When RbNaNbCl6 in P-31c is calculated with r2SCAN+rVV10, the magnetic moment per atom is 0.11 Bohr magnetons per atom.
We ran r²SCAN on BaCu3Sb2 in C2/m and found that its CIELAB lightness L* is 71, its CIELAB red-green coordinate a* is 3, its yellowness (b*) is -2 and its CIELAB chroma is 4.